First-principles data

When monoclinic Mg4STe3 (Cm) (-2% biaxial strain parallel to (001)) is calculated with rMS-RPBEl, the strain-induced change in total energy is 4.101 meV/atom and the mean biaxial stress (tension positive) is -1.037 GPa.
We ran r2SCANh on SC16 GaAs (+0.8% biaxial strain parallel to (001)) and found that its strain-induced change in total energy is 1.266 meV/atom and its mean biaxial stress (tension positive) is 1.167 GPa.
We ran PET-MAD-S 1.6 (machine-learned potential) on monoclinic AlGa4Sb5 (Cm) ((11-20) plane strained biaxially by +1.6%, remaining dimensions unchanged) and found that its strain-induced change in total energy is 5.350 meV/atom and its mean biaxial stress (tension positive) is 1.772 GPa.
We ran PET-OMat-S (machine-learned potential) on FeCo8 (I4/mmm) (-2% uniaxial strain along [100]) and found that its strain-induced change in total energy is 3.460 meV/atom and its uniaxial stress (tension positive) is -5.217 GPa.
We ran Stillinger-Weber (force field) on trigonal Zn5Hg3S5Se3 (P3m1) (-2.4% biaxial strain parallel to (0001)) and found that its strain-induced change in total energy is 9.062 meV/atom and its mean biaxial stress (tension positive) is -2.597 GPa.
We ran modified Tersoff (force field) on hexagonal diamond Si (+3% biaxial strain parallel to (10-10)) and found that its strain-induced change in total energy is 23.05 meV/atom and its mean biaxial stress (tension positive) is 5.785 GPa.
We ran GFN1-xTB (tight binding) on cubic Pt7Zr (Fm-3m) (-3% uniaxial deformation along [111]) and found that its strain-induced change in total energy is 2.513 meV/atom and its uniaxial stress (tension positive) is -1.892 GPa.
We ran PET-OMAD-S (machine-learned potential) on chalcopyrite MgSiN2 ((001) plane strained biaxially by +2.4%, remaining dimensions unchanged) and found that its strain-induced change in total energy is 14.38 meV/atom and its mean biaxial stress (tension positive) is 8.578 GPa.
When Mg2C (Fm-3m) (-1.5% biaxial strain in the (001) plane) is calculated with PBEsol, the strain-induced change in total energy is 6.197 meV/atom and the mean biaxial stress (tension positive) is -4.552 GPa.
When FePt2Ni (P4/mmm) (+1.5% biaxial strain in the (001) plane, other dimensions held) is calculated with PET-OMat-S (machine-learned potential), the strain-induced change in total energy is 7.729 meV/atom and the mean biaxial stress (tension positive) is 6.015 GPa.
We ran LDA on monoclinic CdGeAsSb (Cc) (+2% biaxial strain parallel to (100)) and found that its strain-induced change in total energy is 7.433 meV/atom and its mean biaxial stress (tension positive) is 2.146 GPa.
We ran r2SCAN+D3(BJ) on trigonal PtSn2S3Se3 (P3m1) ((0001) plane strained biaxially by +1.6%, remaining dimensions unchanged) and found that its strain-induced change in total energy is 6.295 meV/atom and its mean biaxial stress (tension positive) is 2.726 GPa.
When hexagonal La2O2S (-1% uniaxial deformation along [1-100]) is calculated with CHGNet 0.3.0 (machine-learned potential), the strain-induced change in total energy is 0.380 meV/atom and the uniaxial stress (tension positive) is -0.614 GPa.
We ran GFN1-xTB (tight binding) on 2H-SiC (P63mc) (+2.25% shear strain between [11-20] and [1-100]) and found that its strain-induced change in total energy is 2.454 meV/atom and its shear stress component is 3.089 GPa.
When La2AgAs2O (C2/m) (+0.8% uniaxial strain along [001]) is calculated with MACE-MPA-0+D3(BJ) (machine-learned potential), the strain-induced change in total energy is 0.277 meV/atom and the uniaxial stress (tension positive) is 0.520 GPa.
We ran LDA on orthorhombic GaIn3P2As2 (Amm2) (under +1.12% shear between [100] and [010]) and found that its strain-induced change in total energy is 0.220 meV/atom and its shear stress component is 0.251 GPa.
We ran PET-OMat-S (machine-learned potential) on cubic PtBe5 (F-43m) (-3.6% biaxial strain parallel to (001)) and found that its strain-induced change in total energy is 33.94 meV/atom and its mean biaxial stress (tension positive) is -18.23 GPa.
We ran r2SCAN on cubic AcSCl (F-43m) (-0.5% biaxial strain parallel to (111)) and found that its strain-induced change in total energy is 0.340 meV/atom and its mean biaxial stress (tension positive) is -0.374 GPa.
We ran PBEsol on monoclinic VTiMnO4 (Cm) ((010) plane strained biaxially by +1.6%, remaining dimensions unchanged) (remark: doubtful) and found that its strain-induced change in total energy is 5.973 meV/atom.
When cubic RhNb3 (Pm-3n) (-0.75% biaxial strain parallel to (001)) is calculated with PET-MAD-S 1.6 (machine-learned potential), the strain-induced change in total energy is 1.994 meV/atom and the mean biaxial stress (tension positive) is -2.663 GPa.
We ran HISS on orthorhombic SnCu2S3 (Imm2) (+2% biaxial strain parallel to (001)) and found that its strain-induced change in total energy is 4.151 meV/atom and its mean biaxial stress (tension positive) is 1.638 GPa.
We ran rev-vdW-DF2 on rhombohedral SiGe3 (R3m) (-3% biaxial strain parallel to (0001)) and found that its strain-induced change in total energy is 22.92 meV/atom and its mean biaxial stress (tension positive) is -5.620 GPa.
When orthorhombic Ag5Pt3 (Cmmm) (under +4.5% shear between [100] and [010]) is calculated with EAM (force field), the strain-induced change in total energy is 5.172 meV/atom and the shear stress component is 2.390 GPa.
We ran CHGNet 0.3.0 (machine-learned potential) on tetragonal Co4MoHf5 (P4/mmm) (under +3% shear between [100] and [001]) and found that its strain-induced change in total energy is 0.579 meV/atom and its shear stress component is 0.323 GPa.